DFT results

Compound, Space group, Method, Calculated band gap [eV], lab value
Ti2Nb3CrN6, "P3m1, no. 156", DFT (PBEsol), 0.0, -
divanadium hydride, "C2/m, no. 12", rev-vdW-DF2, 0.0, "VH0.5 (alloy): band gap 0 eV (a metal, no gap)"